First-principles data

compound, space group, case, method, remark, result
Y2CrO6, "C2/c, No. 15", at 300 K, r²SCAN, -, lattice contribution to the thermal conductivity 1.8 W/m-K; lattice contribution to thermal conductivity in the isotopically pure limit 1.8 W/m-K; polycrystalline lattice thermal conductivity (100 nm grain size) 1.7 W/m-K; thermal diffusivity α (lattice only) 0.70 mm²/s; ρc_v 2.57 MJ/(m³ K); heat-capacity-weighted anharmonic linewidth (% of frequency) 5.2
Bi3In3S8, R-3m, -, r²SCAN+rVV10, -, B_0 61 GPa
V2H, "I41/amd, No. 141", -, r²SCAN, -, dip position in the reflection spectrum 580 nm; R_min at the reflectivity dip 53 %
C4H4O4, P21/c, -, r²SCAN+rVV10, -, m_h* (∥ b) 1.3 m_0; effective mass of holes in a direction inclined at 2° to [101] 1.5 m_0; m*_h (∥ [10−1]) 49 m_0
Mg6RhAg, "I4/mmm, No. 139", -, r²SCAN, -, perceptual lightness L* 85; redness (a*) 0.00; b* (CIELAB color) -3; chroma in the CIE L*a*b* colour space 3
YScO3, "Ibca, No. 73", -, r²SCAN, -, Y 4d orbital occupancy per atom 1.2; occupied Y 4d band centre relative to the VBM -2.20 eV; Sc 3d orbital occupancy per atom 1.2; occupied Sc 3d band centre relative to the VBM -2.11 eV; O 2p orbital occupancy per atom 5.0; occupied O 2p band centre relative to the VBM -1.62 eV
rock-salt ScSb, -, n-type conduction, r²SCAN+SOC, "The undoped crystal's own electrons and holes change the coefficient by 10 μV/K or more up to 10²¹ per cm³ at 300 K, up to 10²¹ at 600 K and up to 10²¹ at 900 K, and the second set's often at heavier doping and lower temperature too. Those values hang on the overlap, and on giving electrons and holes the same relaxation time. r2SCAN can close a real gap. HSE06 gives these bands no gap", Seebeck coefficient S at T = 300 K and doping concentration 1e+18 cm⁻³ -5 μV/K; Seebeck coefficient S at T = 300 K and doping concentration 1e+19 cm⁻³ -5 μV/K; Seebeck coefficient S at T = 300 K and doping concentration 1e+20 cm⁻³ -5 μV/K; Seebeck coefficient S at T = 300 K and doping concentration 1e+21 cm⁻³ -7 μV/K
K2Cr3Te6, "C2/m, No. 12", -, "r²SCAN+rVV10, from the optical spectrum", -, free-carrier plasma energy 2.13 eV
NaCl-type SnSe, -, "titanium-on-tin substitution, 1 in 16", r²SCAN, -, substitution energy -0.56 eV
NaSrSiTe, "P-4, No. 81", -, r²SCAN+rVV10, -, cell volume per atom 32.1 Å^3/atom
ZnPo, "F-43m, No. 216", -, "r²SCAN with the gap of HSE06, with independent particles", -, "k (film, λ = 365 nm) 1.51; film RI at 365 nm 3.06"
Na3Tl, I4/mmm, -, r²SCAN, -, E_f -0.10 eV per atom
Ca3Al2Sn4, C2/m, -, r²SCAN, "metallic, and in good metals electrons carry most of the heat", Pugh's ductility index (B/G) 2.05; longitudinal sound velocity v_L 4.06 km s⁻¹; shear wave velocity 2.20 km s⁻¹; average speed of sound 2.46 km s⁻¹; Debye characteristic temperature 244 K; amorphous limit of the lattice thermal conductivity 0.52 W/m-K
Tl2CaGeCl6, "R-3, No. 148", -, HSE06, -, calculated bandgap energy 4.37 eV
Sr3PtCu, "P21/m, No. 11", -, r²SCAN, -, unscreened plasma energy of the conduction electrons 3.03 eV; smallest principal value of unscreened ħω_p 2.68 eV; position of the lowest plasmon resonance 7.04 eV; localised surface plasmon Q factor (−ε_1/ε_2) for 633 nm light 0.19; solar-weighted absorptance of an optically thick sample 48 %; daylight transmission at 10 nm thickness 46 %
BaPdPtGa5, "Imm2, No. 44", -, r²SCAN, -, ⟨q_Bader⟩(Ba) 1.26 e; ⟨q_Bader⟩(Pd) -0.98 e; ⟨q_Bader⟩(Pt) -1.41 e; ⟨q_Bader⟩(Ga) 0.23 e